DFT results

junction between AlₓGa₁₋ₓN (x = 0.5) and In₀.₁₈₇₅Al₀.₃₇₅Ga₀.₄₃₇₅N, pseudomorphic on GaN(0001) | HSE06 + SOC | conduction band step from Al₀.₅Ga₀.₅N to In₀.₁₈₇₅Al₀.₃₇₅Ga₀.₄₃₇₅N -0.650 eV | theoretical bandgap of Al₀.₅Ga₀.₅N 4.121 eV | theoretical bandgap of In₀.₁₈₇₅Al₀.₃₇₅Ga₀.₄₃₇₅N 3.201 eV
Pt₆RhFe₃ in P2₁/m, #11 | r2SCAN meta-GGA | magnitude of the Fe spin magnetic moment with spin-orbit coupling 3.39 μB | magnitude of the Rh spin magnetic moment with spin-orbit coupling 0.97 μB | total spin mag. moment incl. SO coupling 13.18 μB per formula unit
La2Cu2O2TeS in P4mm, Te vacancy, in the growth that favours it most | r²SCAN with HSE06 band edges | formation energy (E_F = E_g/2) 2.10 eV
Ba2YInTe5 in Cmc21 | r2SCAN meta-GGA | ΔE_f -1.58 eV/atom
C14H8Se2 in P21/c | r²SCAN+rVV10 | ratio of bulk to shear moduli (K/G) 2.21 | longitudinal wave velocity 2.99 km/s | shear sound velocity 1.59 km/s | average sound velocity 1.77 km/s | T_Debye 235 K | minimum phonon thermal conductivity 0.68 W/m-K
Sn₄IrRh₃ in Pm, #6 | r2SCAN meta-GGA | minimum Rh–Sn interatomic distance 2.65 Å | minimum Ir–Sn interatomic distance 2.67 Å
cubic GaP(110)/tetragonal Ga₂AsP(100) [zincblende (110)] stack, coincidence cell 3 | r²SCAN+rVV10 with dielectric-dependent hybrid r²SCAN band edges (remark: this method missed its lab check) | valence band step from Ga₂AsP to GaP -0.33 eV | conduction band step from Ga₂AsP to GaP 0.13 eV
Sr2WN3 in C2/c | r2SCAN meta-GGA | plasma energy ħω_p 0.62 eV | root mean square (RMS) electron velocity on the Fermi surface 1.18 ×10⁵ m/s | electrical resistivity times electron MFP 171 ×10⁻¹⁶ Ω m² | lowest Drude plasma frequency 0.40 eV | ω_p,max 0.78 eV | resistivity × MFP along the best axis 115 ×10⁻¹⁶ Ω m²
film of Ag(111) on Al₂SiO₅(101) | r²SCAN+rVV10 (remark: this method failed a lab check: a work of adhesion's change between two substrates) | work of separation 0.570 J/m² | adhesion energy W_ad (capped at twice the metal's surface energy) 0.570 J/m² | contact angle 123 degrees
Eu2Sc2Ge2O in I4/mmm | r2SCAN meta-GGA | mean Eu Bader volume 22.1 Å^3 | mean Sc Bader volume 11.1 Å^3 | mean Ge Bader volume 35.6 Å^3 | mean O Bader volume 12.7 Å^3
alpha-trimagnesium diantimonide, lithium-for-magnesium substitution, at (0, 0, 0) on Wyckoff site 1a, growth optimized to form this defect | r²SCAN+rVV10 with HSE06 band edges | formation energy (E_F = E_g/2) 0.06 eV
AlPt₉Hf₂ in P4/mmm, #123 | r2SCAN meta-GGA | bulk modulus 248 GPa